Y2PtAgGa4 [Amm2] / r2SCAN meta-GGA / C44 48.1 GPa / C55 65.4 GPa / C66 83.0 GPa
Mg3Si2 [C2/c] / r2SCAN meta-GGA / C46 -0.5 GPa
La2Ru2Al [C2/c] / r2SCAN meta-GGA / C46 6.2 GPa
Na3WN3 [Cc] / r2SCAN meta-GGA / C46 5.1 GPa
BiZr5 [#65] / r2SCAN meta-GGA / C11 116 GPa / C12 66.3 GPa / C13 105 GPa / C22 149 GPa / C23 62.4 GPa / C33 115 GPa
MgCa7 [#139] / r2SCAN meta-GGA / C11 23.9 GPa / C12 16.5 GPa / C13 16.6 GPa / C33 24.1 GPa / C44 18.5 GPa / C66 18.2 GPa
VSb3P6O24 [#1] / r2SCAN+U / C45 0.8 GPa / C46 1.5 GPa / C56 -7.9 GPa
CoMnB [#51] / r2SCAN meta-GGA / C44 196 GPa / C55 159 GPa / C66 190 GPa
HgBi2 [C2/c] / r2SCAN+rVV10 / C44 4.3 GPa / C55 9.1 GPa / C66 3.5 GPa / C15 13.6 GPa / C25 -3.0 GPa / C35 -0.9 GPa
Ta5B2As [#140] / r2SCAN meta-GGA / C11 488 GPa / C12 135 GPa / C13 154 GPa / C33 434 GPa / C44 188 GPa / C66 148 GPa
AgMg11Ca [#12] / r2SCAN meta-GGA / C44 34.1 GPa / C55 23.3 GPa / C66 20.0 GPa / C15 1.4 GPa / C25 -3.5 GPa / C35 -0.4 GPa
Al4Ga3Sr2Ge [#115] / r2SCAN meta-GGA / C11 87.3 GPa / C12 57.0 GPa / C13 31.6 GPa / C33 127 GPa / C44 48.8 GPa / C66 31.1 GPa
In2ZnPt2RhZr3 [#38] / r2SCAN meta-GGA / C11 136 GPa / C12 131 GPa / C13 134 GPa / C22 220 GPa / C23 119 GPa / C33 226 GPa
C8H22Al2F2N2O8P2 [#2] / r2SCAN+rVV10 / C45 -1.3 GPa / C46 -0.8 GPa / C56 1.2 GPa
NiLa2P [#63] / r2SCAN+rVV10 / C44 23.2 GPa / C55 53.8 GPa / C66 15.1 GPa
CuC3N3H4Cl [#2] / r2SCAN+rVV10 / C11 94.1 GPa / C12 22.4 GPa / C13 38.7 GPa / C22 40.8 GPa / C23 14.9 GPa / C33 23.4 GPa